When NiFe (space group Pm-3m) is calculated with AM05, the cell volume V is 22.08 Å³, the number of atoms in the cell is 2 and the volume per atom is 11.04 Å³.
When PbRb2As2O7 (space group C2/c) is calculated with r²SCAN, the cell volume V is 849.6 Å³ and the number of formula units Z is 4.